LaCo [R-3m] by r2SCAN+rVV10 → states at the Fermi level 0.73 per eV per atom
Rb2MnU2S6 [C2/m] by r2SCAN+rVV10 → states at the Fermi level 0.20 per eV per atom
V2CuZn [Pmma] by r2SCAN → states at the Fermi level 0.55 per eV per atom
Sc2Cu3Ag [P4mm] by r2SCAN → states at the Fermi level 0.35 per eV per atom
BaAg2VSe3S [P1] by r2SCAN+rVV10 → states at the Fermi level 0.11 per eV per atom
SrCa2SiO [P4/mmm] by r2SCAN → states at the Fermi level 0.006 per eV per atom
V4GaC2Sb [P-6m2] by r2SCAN → states at the Fermi level 0.53 per eV per atom
Ca5Ga9 [Cmcm] by r2SCAN → states at the Fermi level 0.22 per eV per atom
ZrSi64 [P-43m] by r2SCAN → states at the Fermi level 0.11 per eV per atom
V3IrPt2 [Imma] by r2SCAN → states at the Fermi level 0.59 per eV per atom
Mg2AgGa [P4/mmm] by r2SCAN → states at the Fermi level 0.30 per eV per atom
ZrPd2Zn [Pmmn] by r2SCAN → states at the Fermi level 0.50 per eV per atom